DFT results

PBEsol predicts that TaTiN in P31m, trigonal has a volume of 12.5 Å³/atom. r2SCAN gives K₂LaIO₆ in Fm-3m, cubic an EFG tensor eigenvalue V_zz for K of 0.00 ×10²¹ V/m², an EFG tensor eigenvalue V_zz for La of 0.00 ×10²¹ V/m², an EFG tensor eigenvalue V_zz for I of 0.00 ×10²¹ V/m², an EFG tensor eigenvalue V_zz for O of 14.0 ×10²¹ V/m², an O quadrupolar asymmetry parameter η_Q of 0.00 and an O NQCC (absolute value) of 8.65 MHz.